## 2H-MoS₂, nitrogen replacing sulfur paired with a sulfur vacancy defect (N_S–Vac_S)
HSE06 results
transition level ε(0/1+) measured from the VBM: 0.21 eV
donor ionization energy (0/1+): 1.23 eV
acceptor ionization energy (1−/0): 0.69 eV
transition level ε(1−/0) measured down from the CBM: 0.75 eV